DFT results

CHGNet 0.3.0 (machine-learned potential) gives La₄As₂SSe₂ (space group C2/m, no. 12) a volume of the conventional unit cell (Z = 2) of 537.7 Å³.